Task: estimate the r2SCAN with HSE06 band edges result for an Os3Mg/a-Al2O3 stack (remark: a learned potential made the glass; doubtful).
Answer: hole barrier 4.861 eV

Task: estimate the r2SCAN with hybrid band edges result for amorphous Si0.8Al0.2O1.38N0.35 on monolayer MoS2 (remark: a learned potential made the glass; this method failed its lab check).
Answer: hole barrier 2.90 eV

Task: estimate the r2SCAN with hybrid band edges result for a-Ti0.8Tb0.2O1.16N0.5 deposited on GaN (remark: a learned potential made the glass; 4f levels left out).
Answer: hole barrier -0.163 eV

Task: estimate the r2SCAN with HSE06 band edges result for a crystalline IrOs/a-Al2O3 stack, with 4.5 interfacial O atoms per nm² (remark: a learned potential made the glass; doubtful).
Answer: hole barrier 2.879 eV

Q: What does r2SCAN with HSE06 band edges give for a crystalline NiW/a-Al2O3 stack, with 4.5 interfacial O atoms per nm² (remark: a learned potential made the glass; doubtful)?
A: The hole barrier is 3.864 eV.

Q: What does r2SCAN with HSE06 band edges give for largely disordered AgY on amorphous Al2O3 (remark: a learned potential made the glass; doubtful)?
A: The hole barrier is 5.018 eV.

Q: What does r2SCAN with HSE06 band edges give for a largely disordered CaW/a-Al2O3 stack, with 7 interfacial O atoms per nm² (remark: a learned potential made the glass; doubtful)?
A: The hole barrier is 5.127 eV.

Q: What does r2SCAN+rVV10 with HSE06 band edges give for the P63/mmc Zr2InN(0001)/Fm-3m PbS(111) interface (remark: this method failed a lab check: a barrier's change between two metals on one substrate)?
A: The hole barrier is 0.39 eV.